Computed values

[DFT-r2SCAN] Pd5Si in Cm: 4d orbital population per Pd atom (occupied states) = 9.3, Pd 4d-band center vs. E_F (occupied states) = -2.82 eV, 3p orbital population per Si atom (occupied states) = 2.5, Si 3p-band center vs. E_F (occupied states) = -4.59 eV